{"formula": "L10 manganese aluminum", "case": "-2.4% equibiaxial strain in (110)", "xc": "PBEsol", "frequency of the lowest Γ-point optical mode (negative values denote imaginary frequencies) [cm-1]": 289.6}
{"formula": "GaAuHf", "sg": "F4̄3m, cubic", "xc": "r2SCAN", "frequency of the lowest Γ-point optical mode (negative values denote imaginary frequencies) [cm-1]": 156.5, "directionally averaged lattice thermal conductivity κL at 300 K [W m-1 K-1]": 16.83, "Tr(κL)/3 at 300 K with zero isotopic mass variance [W m-1 K-1]": 16.98}